MnPd5Cu2 (I4/mmm) by DFT (r2SCAN) → total magnetic moment per atom 0.00 Bohr magnetons per atom
SnSiO4 (P321) by DFT (r2SCAN) → calculated energy band gap 2.90 eV
Fe3Co4Rh (P4/mmm) by DFT (r2SCAN) → N(EF) 0.72 per eV per atom
Cs2PuI4Br2 (C2/m) by r²SCAN+rVV10 → energy separation to the next valence band of the same spin 0.01 eV
CsAlO2 (Fd-3m), valence-band holes by HSE06 with spin–orbit coupling → thermoelectric power (TEP) at 300 K with doping of 1e+18 per cubic centimetre 752 uV/K, thermoelectric power (TEP) at 300 K with doping of 1e+19 per cubic centimetre 553 uV/K, thermoelectric power (TEP) at 300 K with doping of 1e+20 per cubic centimetre 355 uV/K, thermoelectric power (TEP) at 300 K with doping of 1e+21 per cubic centimetre 158 uV/K
LiCa2SiN3 (P21/c), at 300 K by DFT (r2SCAN) → lattice thermal conductivity along the a axis within a single 100 nm grain 2.1 W m⁻¹ K⁻¹, grain-interior phonon thermal conductivity parallel to b at 100 nm grain size 2.6 W m⁻¹ K⁻¹, c-axis lattice thermal conductivity of a single 100 nm grain 3.2 W m⁻¹ K⁻¹
SrAg2GeSe2S2 (C2), valence-band holes by r²SCAN with spin–orbit coupling (remark: The undoped crystal's own electrons and holes change the coefficient by 10 μV/K or more up to 10¹⁸ per cm³ at 900 K, and the second set's often at heavier doping and lower temperature too. Those values hang on the gap, and on giving electrons and holes the same relaxation time. r2SCAN usually makes a gap too narrow. HSE06 gives these bands a gap of 1.09 eV) → peak relaxation-time-normalized power factor at 300 K 2.9 ×10¹⁰ W/(m K² s), peak relaxation-time-normalized power factor at 600 K 8.0 ×10¹⁰ W/(m K² s), peak relaxation-time-normalized power factor at 900 K 14 ×10¹⁰ W/(m K² s)
CuAl (P6/mmm) by DFT (r2SCAN) → dip position in the reflection spectrum 440 nm, reflectivity at the dip 51 %